Computed values

In4Ga2SbP5 (C2/m, no. 12)
functional: rMS-RPBEl
remark: doubtful: it includes the strain energy of another functional's geometry
ΔE_mix vs. C2/m In2GaSb3 and C2/m In2GaP3: 7.376 meV atom⁻¹